Calculated properties

ScCrRu₄Ga₂ [#123] / r2SCAN / energy above the hull (EAH): 23 meV per atom / cohesion energy: 5.14 eV per atom / Fermi-level density of states: 0.65 per eV per atom / bare electronic specific heat coefficient γ: 12.24 mJ/(mol K²) / theoretical density: 9.55 g cm⁻³
La₅MgZn₄ [#123] / r2SCAN / energy above the hull (EAH): 0.0 meV per atom / cohesion energy: 3.01 eV per atom / Fermi-level density of states: 0.96 per eV per atom / bare electronic specific heat coefficient γ: 22.7 mJ/(mol K²) / theoretical density: 5.94 g cm⁻³
La3Ni3Ga [Cmcm] / r2SCAN / energy above the hull (EAH): 18 meV per atom / cohesion energy: 4.48 eV per atom / Fermi-level density of states: 0.84 per eV per atom / bare electronic specific heat coefficient γ: 13.86 mJ/(mol K²) / theoretical density: 7.42 g cm⁻³
Sr5Rh2Sb [I4/mcm] / r2SCAN / energy above the hull (EAH): 0.0 meV per atom / cohesion energy: 3.35 eV per atom / Fermi-level density of states: 0.42 per eV per atom / bare electronic specific heat coefficient γ: 7.92 mJ/(mol K²) / theoretical density: 5.01 g cm⁻³ / formation enthalpy with spin-orbit coupling: -0.549 eV per atom
Dy₂Rh₃Si₅ [#15] / r2SCAN / energy above the hull (EAH): 0.0 meV per atom / Fermi-level density of states: 0.37 per eV per atom / bare electronic specific heat coefficient γ: 8.8 mJ/(mol K²) / theoretical density: 7.94 g cm⁻³
CaBe2Ge2-type SrPd₂Sb₂ / r2SCAN / energy above the hull (EAH): 0.0 meV per atom / cohesion energy: 3.85 eV per atom / Fermi-level density of states: 0.41 per eV per atom / bare electronic specific heat coefficient γ: 4.85 mJ/(mol K²) / theoretical density: 7.70 g cm⁻³ / formation enthalpy with spin-orbit coupling: -0.823 eV per atom [measured: Sommerfeld coefficient = 13.1 mJ/(mol K²) (CaBe2Ge2 type, polycrystal, low-Tc (1.4 K) superconducting phase, minor impurity phase present, specific heat)]
Co₃Ni [#221] / r2SCAN / energy above the hull (EAH): 14 meV per atom / cohesion energy: 4.72 eV per atom / Fermi-level density of states: 0.73 per eV per atom / bare electronic specific heat coefficient γ: 6.92 mJ/(mol K²) / theoretical density: 9.14 g cm⁻³
ZrRhIrGa [#119] / r2SCAN / energy above the hull (EAH): 0.0 meV per atom / cohesion energy: 6.17 eV per atom / Fermi-level density of states: 0.23 per eV per atom / bare electronic specific heat coefficient γ: 2.20 mJ/(mol K²) / theoretical density: 12.09 g cm⁻³ / formation enthalpy with spin-orbit coupling: -0.888 eV per atom
Zr2Pd9Cu [P4/mmm] / r2SCAN / energy above the hull (EAH): 12 meV per atom / cohesion energy: 4.95 eV per atom / Fermi-level density of states: 0.48 per eV per atom / bare electronic specific heat coefficient γ: 13.6 mJ/(mol K²) / theoretical density: 10.78 g cm⁻³
TiMnAu₄ [#123] / r2SCAN / energy above the hull (EAH): 16 meV per atom / cohesion energy: 3.98 eV per atom / Fermi-level density of states: 0.43 per eV per atom / bare electronic specific heat coefficient γ: 6.06 mJ/(mol K²) / theoretical density: 14.59 g cm⁻³ / formation enthalpy with spin-orbit coupling: -0.401 eV per atom
BaCa₁₄La [#123] / r2SCAN / energy above the hull (EAH): 26 meV per atom / cohesion energy: 2.17 eV per atom / Fermi-level density of states: 0.98 per eV per atom / bare electronic specific heat coefficient γ: 36.8 mJ/(mol K²) / theoretical density: 1.96 g cm⁻³
Ag₆S₂F [#12] / r2SCAN / energy above the hull (EAH): 64 meV per atom / cohesion energy: 2.97 eV per atom / Fermi-level density of states: 0.12 per eV per atom / bare electronic specific heat coefficient γ: 2.52 mJ/(mol K²) / theoretical density: 7.89 g cm⁻³